* CsTeF5 [Pnma]: r2SCAN isochoric specific heat at 298 K 0.427 J/(g K)
* triclinic Sc4Ti3O12 [P1, no. 1]: r2SCAN isochoric specific heat at 298 K 0.683 J/(g K)
* Cs3CdCl5 [I4/mcm]: r2SCAN+rVV10 isochoric specific heat at 298 K 0.316 J/(g K)
* alpha-CdSO4 [Pmn2_1, no. 31]: r2SCAN isochoric specific heat at 298 K 0.479 J/(g K)
* triclinic CoV5O12 [P1, no. 1]: r2SCAN+U isochoric specific heat at 298 K 0.655 J/(g K)
* orthorhombic Ca2RuO4 [Pbca, no. 61]: r2SCAN isochoric specific heat at 298 K 0.565 J/(g K)
* triclinic AuSeO3 [P-1, no. 2]: r2SCAN+rVV10 isochoric specific heat at 298 K 0.293 J/(g K)
* orthorhombic MgMoTeO6 [P2_12_12, no. 18]: r2SCAN+rVV10 isochoric specific heat at 298 K 0.487 J/(g K)
* tetragonal Ga2GeTe [I-42d, no. 122]: r2SCAN+rVV10 isochoric specific heat at 298 K 0.278 J/(g K)
* orthorhombic CaCr2O4 [Pnma, no. 62]: r2SCAN+U isochoric specific heat at 298 K 0.618 J/(g K)
* TiSn3O8 [Immm]: r2SCAN isochoric specific heat at 298 K 0.417 J/(g K)
* triclinic ordered Hf0.875Ti0.125O2 [P1, no. 1]: r2SCAN isochoric specific heat at 298 K 0.290 J/(g K)